tetragonal ruthenium oxide (RuO$_{2}$) (P4$_{2}$/mnm) / DFT-PBEsol / volume of the unit cell (6 atoms) 61.71 Å³
La3Ti2TaO11 (Pmc21) / DFT (r2SCAN) / volume of the unit cell 443.7 Å³ / number of atoms in the cell 34 / volume per atom 13.05 Å³
orthorhombic cadmium zinc sulfide (CdZnS$_{2}$) (Pna2$_{1}$) / Stillinger-Weber (force field) / volume of the unit cell 355.1 Å³ / number of formula units Z 4
tetragonal hafnium tantalum nitride (HfTaN) (P4/nmm) / DFT-PBEsol / volume of the unit cell (Z = 2) 83.10 Å³ / volume per atom 13.85 Å³
tetragonal iron aluminum silicide (FeAl$_{3}$Si$_{2}$) (I-42m) / DFT (r2SCAN) / volume of the unit cell 343.9 Å³ / number of formula units Z 4
CsCl-type AlRh / DFT-PBEsol / volume of the unit cell (Z = 1) 26.26 Å³
trigonal ClI$_{2}$N$_{3}$Sr$_{6}$ (P-3m1) / r²SCAN+rVV10 / volume of the unit cell (Z = 1) 303.1 Å³
monoclinic Al$_{2}$As$_{5}$Ga$_{4}$In$_{2}$N$_{3}$ (Pm) / PET-MAD-S 1.6 (machine-learned potential) / volume of the unit cell (Z = 1) 301.6 Å³ / volume per atom 18.85 Å³
monoclinic BaGe$_{2}$N$_{2}$Sr$_{2}$ (P2$_{1}$/m) / r²SCAN+rVV10 / volume of the unit cell (14 atoms) 326.5 Å³
orthorhombic hafnium vanadium oxide (Hf$_{3}$VO$_{8}$) (Pmmm) / MACE-MPA-0 (machine-learned potential) / volume of the unit cell 126.2 Å³ / number of formula units Z 1
rhombohedral rubidium tin bromide (Rb$_{4}$SnBr$_{6}$) (R-3c) / r²SCAN+rVV10 / volume of the unit cell (hexagonal axes, 66 atoms) 2441 Å³ / volume per atom 36.98 Å³
CaIn (Pm-3m) / rSCAN / volume of the unit cell (Z = 1) 56.86 Å³